Simulation summary

| formula | symmetry | case | method | volume [Å³ per atom] |
|---|---|---|---|---|
| CaPd₂GeSi | I4mm, #107 | - | DFT-r2SCAN | 18.0 |
| Li₂Ta₃Nb₃O₁₆ | C2, #5 | - | DFT-r2SCAN | 11.5 |
| La₂WC₃ | Cmce, #64 | - | DFT-r2SCAN | 18.3 |
| Mn₃FeNiSi₅ | P2₁2₁2₁, #19 | - | DFT-r2SCAN | 11.4 |
| PbLaZnNbO6 | R3 | - | DFT-HSE06 | 13.1 |
| Sc₄RuIn₃ | P4/mmm, #123 | - | DFT-r2SCAN | 20.8 |
| Rb₃CdBr₅ | I4/mcm, #140 | - | r2SCAN+rVV10 | 35.0 |
| Li₂LaBiS₄ | P2/m, #10 | - | PET-MAD-S 1.6+D3(BJ) (machine-learned potential) | 21.7 |
| Ba₃CuGa₂ | C2/c, #15 | - | DFT-r2SCAN | 33.3 |
| PbRuTeO₆ | P312, #149 | biaxial ε_∥ = +1%, (0001) plane | DFT-PBEsol | 14.3 |
| NbV5 | C2/m | - | DFT-r2SCAN | 14.1 |
| Sr₂Ca₂Sb₂Te | I4/mmm, #139 | - | r2SCAN+rVV10 | 38.5 |
| In2Al2P3As | R3m | - | PET-OMat-S+D3(BJ) (machine-learned potential) | 23.4 |
| ordered Mg₀.₅Zn₀.₅O | P4̄m2, #115 | biaxial ε_∥ = -2%, (001) plane | rigid-ion Morse (force field) | 11.8 |
| In₃Ga₃P₅As | P3m1, #156 | - | DFT-PBEsol | 23.1 |
| Mo3FeNi2C | Fd-3m | - | DFT-r2SCAN | 12.1 |